Calculated properties

Ti3Cr3Al2C4 (P3m1); PET-OMat-S (machine-learned potential); volume of the conventional unit cell: 138.6 Å³; number of formula units Z: 1
Ba2BiPbS6 (P4/mmm); GGA-PBEsol; volume of the conventional unit cell: 276.0 Å³; number of atoms in the cell: 10
ZrP2O6 (No. 148); vdW-DF3-opt2; volume of the conventional unit cell (hexagonal axes): 406.9 Å³; number of atoms in the cell: 27
CsBaBiI6 (P312); r²SCAN+rVV10; unit cell volume (Z = 1): 482.4 Å³
BaTiV2O8 (No. 164); PET-OMat-S (machine-learned potential); unit cell volume (12 atoms): 195.8 Å³
Sc2Os3Co (No. 166); r2SCAN meta-GGA; cell volume V (hexagonal axes): 285.0 Å³; number of formula units Z: 3
RhIrO4 (No. 65); r2SCAN meta-GGA; cell volume V (12 atoms): 126.1 Å³
half-Heusler ZrCoBi; r²SCAN+rVV10; cell volume (12 atoms): 234.0 Å³
CsCoIO6 (No. 149); r2SCAN meta-GGA; cell volume V: 148.0 Å³; number of atoms in the cell: 9
KGeI2Br (No. 123); AM05; conventional cell volume (Z = 1): 189.5 Å³
PdNiSn (No. 11); r2SCAN meta-GGA; volume of the unit cell (Z = 2): 93.71 Å³; volume per atom: 15.62 Å³
FeIr2In7 (No. 42); GGA-PBE; volume of the unit cell: 1726 Å³; number of atoms in the cell: 80